Ca3Cu4Si4 [Immm] by r2SCAN → shear modulus 44.4 GPa, Young's modulus 113 GPa, Poisson's coefficient ν 0.27, density ρ 4.06 g cm⁻³, inverse volume compressibility 80.8 GPa, elastic anisotropy index Aᵁ 0.15